Computed values

## Pd₂SmGe₂ (I4/mmm, no. 139)
DFT-r2SCAN results
heat capacity Cv at 50 K: 51.0 J/(mol K)
heat capacity Cv at 100 K: 91.5 J/(mol K)
heat capacity Cv at 200 K: 114.0 J/(mol K)
heat capacity Cv at 298 K: 120.0 J/(mol K)
heat capacity Cv at 600 K: 123.5 J/(mol K)
heat capacity Cv at 1000 K: 124.5 J/(mol K)